LaMn3Rh4O12 (space group Im-3); PBEsol+DMFT at 600 K; percentage of magnetic-ion-derived states at the poorer edge of the DMFT gap E_g, reported as 0 if E_g is zero or set by a wide band 4 %; mean long-time local moment on manganese in dynamical mean-field theory 4.0 μB